- Ti$_2$Pt$_2$Cu (space group P4/mbm): r²SCAN plasma frequency 3.63 eV, Fermi-surface rms average of v$_F$ 3.59 ×10⁵ m/s, ρλ 14.9 ×10⁻¹⁶ Ω m², smallest principal plasma frequency 3.04 eV, ω$_p$,max 4.58 eV, best-axis ρλ 9.56 ×10⁻¹⁶ Ω m²
- Cu2SnF8 (space group C2/m): r2SCAN+U ΔE$_{hull}$ 47 meV per atom, D$_{calc}$ 4.84 g/cm³, formation energy with SOC -2.216 eV per atom
- cesium hexabromotantalate(V) (CsTaBr$_6$) (space group C2/m): vdW-DF-C09 (remark: doubtful: it relaxed to a cell whose proportions differ from the given one's by over 8%) electron effective mass 1.00 m_0
- CrPt6Au (space group P4/mmm), spins alternating (110) planes: PBEsol volume 14.9 Å³/atom
- defect chalcopyrite cadmium aluminum selenide, at 600 K: r2SCAN+rVV10 frequency at 50% cumulative lattice thermal conductivity for 100 nm grains 40 cm⁻¹, frequency at 90% cumulative lattice thermal conductivity for 100 nm grains 102 cm⁻¹
- CdHgSSe (space group Cm), $\mathrm{As_{S}}$ (site 1 of 4), 1 in 8: r²SCAN lattice parameter a 28.13 Å, b lattice parameter 4.283 Å, unit-cell edge length c 7.341 Å, average bond length at the dopant site (4 nearest neighbors) 2.578 Å, lattice volume change on a per-atom basis 0.570 %
- spinel Y2MgS4 (space group Fd-3m), F on S's site: r2SCAN with HSE06 band edges (remark: further charges may be stable) charge-state transition level (1+/0) referenced to the VBM 2.74 eV, donor ionization energy (1+/0) 0.04 eV
- Li3Ni2OsO6 (space group C2/m): HSE06 calculated minimum direct band gap 2.61 eV
- hexagonal Ta$_2$GaC(0001)/hexagonal CaIn$_2$P$_2$(0001): r2SCAN+rVV10 (remark: this method failed a lab check: work of separation) work per unit area to separate the interface into two free surfaces 2.71 J m-2
- CdZnTe$_2$ (space group Cm), $\mathrm{V_{Cd}}$, site 2a at 0.24 0 0.91: r2SCAN+rVV10 with HSE06 band edges (remark: further charges may be stable) no. of unpaired e⁻ (charge 0) 0.00, no. of unpaired e⁻ (charge -1) 1, no. of unpaired e⁻ (charge -2) 0.00
- Rb$_2$BeO$_2$ (space group I4/mmm): PBEsol harmonic mean of the directional hole effective masses 2.109 m_0, G$_{VRH}$ 10.86 GPa, Hill Young's modulus E$_H$ 29.17 GPa, single-crystal elastic constant C11 44.35 GPa, single-crystal elastic constant C12 19.96 GPa
- NaTlSe$_2$S (space group Cm): SG4 lowest Γ-point phonon frequency excluding acoustic modes (imaginary reported as negative) 48.28 cm⁻¹
- ZrAsS (space group Immm): r²SCAN electric field gradient V$_{zz}$ at Zr 2.84 ×10²¹ V/m², electric field gradient asymmetry η at the zirconium nucleus 0.74, magnitude of the Zr quadrupole coupling constant 12.1 MHz, highest Zr NQR frequency 3.34 MHz, electric field gradient V$_{zz}$ at As 19.6 ×10²¹ V/m², electric field gradient asymmetry η at the arsenic nucleus 0.41
- monoclinic HfO2 (space group P21/c), Ba on Hf's site next to Sr on Hf's site: HSE06 binding energy of the complex (energy cost of separating the pair) for Fermi level in the middle of the gap -0.43 eV, binding energy of the complex (energy cost of separating the pair) for Fermi level at the conduction band minimum -0.43 eV
- double perovskite Sr$_2$MnMoO$_6$ (space group P2$_1$/c): r2SCAN+U m$_e$* along b 1.8 m_0, electron effective mass at 2° from the c axis 2.9 m_0, CB effective mass m$_e$* at 2° from the a* direction 9.9 m_0
- Sr8Fe2Ru2O13 (space group C2/m): r2SCAN+U c$_v$ at 298 K 0.431 J/(g K)
- C$_{16}$H$_{22}$Br$_6$F$_2$N$_2$Si (space group P$\bar{1}$): rVV10 (remark: doubtful) harmonic mean of the directional hole effective masses 6.767 m_0
- Sc$_5$ON$_4$ (space group Immm): r²SCAN CIE L* 38, a* -5, CIELAB b* -23, chroma (C*$_{ab}$) 24
- BeCAs$_2$ (space group I$\bar{4}$2d): LAK volume 15.7 Å³/atom
- zircon-type terbium orthophosphate, $\mathrm{F_{O}}$: r2SCAN with HSE06 band edges (remark: 4f levels left out) charge-state transition level (1+/1-) referenced to the VBM 4.74 eV, charge-state transition level (1+/1-) under the CBM 3.14 eV
- Fm-3m Al(100) on P-421m AgYTe2(001): r2SCAN+rVV10 shortest interatomic distance across the interface 2.83 Å, interface dipole potential 0.133 eV
- AuNi$_2$Zn (space group I$\bar{4}$m2): PBEsol (remark: without LO-TO splitting) highest Γ-point phonon frequency 235 cm⁻¹
- Ti$_4$MoBi$_2$ (space group I4/mcm): r²SCAN elastic shear modulus 41.1 GPa, modulus of elasticity 105 GPa, ν 0.28, D$_{calc}$ 8.01 g/cm³, bulk modulus 79.2 GPa, A^U 0.16
- TaMo$_4$Se$_{10}$ (space group P1), at 1.5 GPa: LDA D(E) averaged from about 0.4 eV below to about 0.4 eV above E$_F$ 0.334 states/eV per atom
- wurtzite GeSi, mobile electrons: HSE06 + SOC thermopower at room temperature for a doping level of 1e+18 cm⁻³ -588 μV/K, thermopower at room temperature for a doping level of 1e+19 cm⁻³ -392 μV/K, thermopower at room temperature for a doping level of 1e+20 cm⁻³ -210 μV/K, thermopower at room temperature for a doping level of 1e+21 cm⁻³ -67 μV/K
- dibarium trisilicate (Ba$_2$Si$_3$O$_8$) (space group P2$_1$/c): r²SCAN electron effective mass 0.48 m_0
- Y$_4$AgBiS$_8$ (space group R3m): r2SCAN+rVV10 rms displacement of Ag along c at 298 K 0.133 Å, root mean square atomic displacement (Ag, ⊥ c, 298 K) 0.156 Å, rms displacement of Y along c at 298 K 0.110 Å, root mean square atomic displacement (Y, ⊥ c, 298 K) 0.104 Å, rms displacement of Bi along c at 298 K 0.096 Å, root mean square atomic displacement (Bi, ⊥ c, 298 K) 0.116 Å
- HfZrTi$_2$Se$_2$Te$_6$ (space group Pm), 1 + 1 superlattice: r2SCAN+D3(BJ) volume 27.7 Å³/atom
- bct In(001)/monoclinic TaSb$_2$(20$\bar{1}$): r2SCAN+rVV10 work per unit area to separate the interface into two free surfaces 1.13 J m-2, shortest interatomic distance across the interface 2.92 Å, CPD -0.872 eV
- YAuZnGa2 (space group I-4m2): r²SCAN calculated energy gap 0.00 eV
- Pd4Pt3Ag2 (space group C2/m): r²SCAN electric field gradient V$_{zz}$ at Ag 2.29 ×10²¹ V/m², electric field gradient asymmetry η at the silver nucleus 0.06
- Sb$_4$Se$_4$TeS (space group C2/m): r2SCAN+D3(BJ) enthalpy of formation -0.23 eV per atom